{"compound": "Pd3NiAs8", "space_group": "No. 148", "method": "r2SCAN", "Fermi-level density of states [per eV per atom]": 0.17}
{"compound": "SnPd14Cr", "space_group": "No. 123", "method": "r2SCAN", "Cr 3d PDOS at EF (states/eV/Cr atom)": 1.90, "Pd 4d PDOS at EF (states/eV/Pd atom)": 1.19, "Sn 5s PDOS at EF (states/eV/Sn atom)": 0.11, "Sn 5p PDOS at EF (states/eV/Sn atom)": 0.28}
{"compound": "Sr3Cu4Tc2O5S4", "space_group": "C2/m", "method": "r2SCAN", "net magnetization [μB/atom]": 0.0}
{"compound": "PbSrLi2O4", "space_group": "No. 121", "method": "r2SCAN", "mh (∥ ab) [m0]": 2.3, "mh* (∥ c) [m0]": 5.9}
{"compound": "Ga2InTe3", "space_group": "No. 12", "system": "2D form, 2 layers", "method": "r²SCAN+D3(BJ)", "valence band maximum below the vacuum level [eV]": 5.2}
{"compound": "MoZrN", "space_group": "No. 31", "system": "on the lattice of TiMoN", "method": "PBEsol", "electron-phonon coupling strength λ": 0.428, "electron mean free path λ (300 K) [nm]": 6.155}
{"compound": "Pr2NiTiO6", "space_group": "P21/c", "method": "r²SCAN+U", "MFP above which phonons contribute half of κL at room temperature from the Boltzmann transport equation with r²SCAN+U [nm]": 66.8, "Γ_4ph/Γ_total of heat-carrying phonons at room temperature (r2SCAN+U, BTE) [%]": 5.0}
{"compound": "CdInMoO4", "space_group": "Imma", "method": "r²SCAN+U", "largest atomic magnetic moment [μB]": 1.80, "saturation magnetisation μ_0M_s [T]": 0.00, "ferromagnetic stabilization energy relative to the lowest competing magnetic order [meV per magnetic atom]": -45}
{"compound": "Sr2BaF6", "space_group": "No. 139", "method": "r2SCAN", "position of the strongest Raman peak [1/cm]": 271, "area percentage of the strongest Raman peak": 40, "scattering efficiency of the strongest Raman-active phonon [×10⁻⁹ per cm per sr]": 8.6, "total Raman scattering efficiency [×10⁻⁹ per cm per sr]": 21, "average ion-clamped dielectric constant": 2.21}
{"compound": "eulytine (Bi4Si3O12)", "method": "r2SCAN", "pressure coefficient of the band gap dE_g/dP [meV/GPa]": 24.0, "calculated change in band gap per unit volumetric strain [eV]": -1.57, "calculated volume deformation potential of the minimum direct band gap [eV]": -0.83, "bulk modulus under hydrostatic loading [GPa]": 65.5}
{"compound": "NiV5", "space_group": "No. 65", "system": "at 4.5 GPa", "method": "r2SCAN", "lowest q = 0 optical phonon frequency ν_opt (minus sign if imaginary) [1/cm]": 147.3}
{"compound": "CdMgSe2", "space_group": "No. 160", "system": "at 300 K", "method": "r²SCAN+rVV10", "upper cut-off frequency enclosing 50% of the integrated spectral thermal conductivity κ(ω) for 100 nm grains [1/cm]": 56, "upper cut-off frequency enclosing 90% of the integrated spectral thermal conductivity κ(ω) for 100 nm grains [1/cm]": 106}
{"compound": "ZrTiRu", "space_group": "I4mm", "method": "PET-OMat-S (machine-learned potential)", "lowest q = 0 optical phonon frequency ν_opt (minus sign if imaginary) [1/cm]": 162.0}
{"compound": "MnAgSe2", "space_group": "No. 164", "method": "r2SCAN", "resistivity–mean free path product along the worst axis [×10⁻¹⁶ Ω m²]": 39.2, "spin polarization of the current [%]": 100}
{"compound": "WInAlO6", "space_group": "No. 149", "system": "+2% biaxial strain in the (10-10) plane, other dimensions held", "method": "BEEF-vdW", "strain energy [meV per atom]": 11.87, "average in-plane stress (σxx + σyy)/2 (tensile > 0) [GPa]": 8.785}
{"compound": "Al2CuYb", "space_group": "No. 166", "method": "r2SCAN", "aluminum 3p occupation number per atom": 2.3, "occupied Al 3p band center relative to the Fermi level [eV]": -3.18}
{"compound": "amorphous Ti2Y2O7 on Ge7Sn", "method": "dielectric-dependent PBE0", "remark": "a learned potential made the glass; this method failed its lab check", "calculated gate dielectric bandgap [eV]": 5.221}
{"compound": "Ba2Si3O8", "space_group": "No. 4", "system": "electrons in the conduction band", "method": "r²SCAN + spin-orbit coupling", "300 K Seebeck coefficient when doped to 1e+18 carriers per cubic centimeter [uV/K]": -397, "300 K Seebeck coefficient when doped to 1e+19 carriers per cubic centimeter [uV/K]": -207, "300 K Seebeck coefficient when doped to 1e+20 carriers per cubic centimeter [uV/K]": -69}
{"compound": "Cu3Si", "space_group": "P63/mmc", "method": "r2SCAN", "net magnetization [μB/atom]": 0.0}
{"compound": "ZnIn2GeN4", "space_group": "I-42m", "method": "AMSET without the carriers' screening of phonons (r²SCAN's bands fitted to HSE06's, with spin-orbit coupling)", "fraction of electron scattering due to polar phonons in the pure crystal at 900 K [%]": 97, "n-type power factor anisotropy at 900 K (AMSET, best-axis peak over worst-axis value at the same doping)": 1.0, "peak n-type thermoelectric power factor S²σ at 900 K along the most favorable axis, from AMSET [μW/(cm K²)]": 6.0, "electrical conductivity at an electron concentration of 10¹⁹ cm⁻³ and 900 K (AMSET) [S/cm]": 149, "electron mobility at n = 10¹⁹ cm⁻³ and 900 K (AMSET) [cm2/V·s]": 93}
{"compound": "Ta2Sm2O7Cl2", "space_group": "No. 12", "method": "r2SCAN", "elastic constant C44 [GPa]": 59.4, "elastic constant C55 [GPa]": 44.4, "elastic constant C66 [GPa]": 68.6, "elastic constant C15 [GPa]": -23.9, "elastic constant C25 [GPa]": -1.3, "elastic constant C35 [GPa]": -21.0}
{"compound": "Mg2YPt2", "space_group": "I4/mmm", "method": "PET-OMat-S (machine-learned potential)", "elastic stiffness constant C44 [GPa]": 13.39, "Poisson's ratio (Voigt–Reuss–Hill average)": 0.391, "longitudinal sound speed in the polycrystalline material [km s⁻¹]": 3.702, "polycrystalline transverse sound velocity [km s⁻¹]": 1.568, "Debye temperature ΘD from the average sound velocity [K]": 193.9}
{"compound": "Hg2Sb2O7 pyrochlore", "method": "r2SCAN", "K/μ": 2.19, "compressional wave velocity [km s⁻¹]": 5.65, "transverse sound velocity [km s⁻¹]": 3.01, "mean sound velocity vm [km s⁻¹]": 3.36, "θ_Debye [K]": 429, "glass limit of κ_lat [W m-1 K-1]": 1.2}
{"compound": "Ag2BaSiSeS3", "space_group": "No. 1", "system": "p-type conduction", "method": "r²SCAN + spin-orbit coupling", "peak thermoelectric power factor per relaxation time at room temperature [×10¹⁰ W/(m K² s)]": 2.8, "peak thermoelectric power factor per relaxation time at 600 K [×10¹⁰ W/(m K² s)]": 7.7, "peak thermoelectric power factor per relaxation time at 900 K [×10¹⁰ W/(m K² s)]": 14}